Y$_4$PS$_3$ [Cmmm]; r²SCAN; energy above the convex hull: 1 meV/atom; E$_{coh}$: 5.80 eV/atom; electronic DOS g(E$_F$): 0.40 per eV per atom; γ$_{band}$: 7.52 mJ/(mol K²); ρ: 4.64 g/cm3
ZrNi$_{15}$Ge$_4$ [P4/mmm]; r²SCAN; energy above the convex hull: 18 meV/atom; E$_{coh}$: 4.82 eV/atom; electronic DOS g(E$_F$): 0.49 per eV per atom; γ$_{band}$: 23.0 mJ/(mol K²); ρ: 9.21 g/cm3
ZrRhCu$_4$ [F-43m]; r²SCAN; energy above the convex hull: 0.0 meV/atom; E$_{coh}$: 4.76 eV/atom; electronic DOS g(E$_F$): 0.73 per eV per atom; γ$_{band}$: 10.26 mJ/(mol K²); ρ: 9.37 g/cm3
PdAgZn$_4$ [C2/m]; r²SCAN; energy above the convex hull: 45 meV/atom; E$_{coh}$: 2.36 eV/atom; electronic DOS g(E$_F$): 0.24 per eV per atom; γ$_{band}$: 3.30 mJ/(mol K²); ρ: 9.10 g/cm3
AuGaSi [C2/m]; r²SCAN; energy above the convex hull: 125 meV/atom; E$_{coh}$: 3.66 eV/atom; electronic DOS g(E$_F$): 0.29 per eV per atom; γ$_{band}$: 2.04 mJ/(mol K²); ρ: 8.97 g/cm3; ΔH$_f$ (incl. SOC): -0.043 eV/atom
La5AgTe4 [Immm]; r2SCAN+rVV10; energy above the convex hull: 31 meV/atom; E$_{coh}$: 4.92 eV/atom; electronic DOS g(E$_F$): 0.64 per eV per atom; γ$_{band}$: 15.0 mJ/(mol K²); ρ: 6.56 g/cm3; ΔH$_f$ (incl. SOC): -1.487 eV/atom
ScCo$_6$Ge$_4$ [P-6m2]; r²SCAN; energy above the convex hull: 49 meV/atom; E$_{coh}$: 4.56 eV/atom; electronic DOS g(E$_F$): 0.58 per eV per atom; γ$_{band}$: 15.0 mJ/(mol K²); ρ: 8.06 g/cm3
MgAuP [P3m1]; r²SCAN; energy above the convex hull: 86 meV/atom; E$_{coh}$: 3.28 eV/atom; electronic DOS g(E$_F$): 0.18 per eV per atom; γ$_{band}$: 1.29 mJ/(mol K²); ρ: 6.94 g/cm3; ΔH$_f$ (incl. SOC): -0.444 eV/atom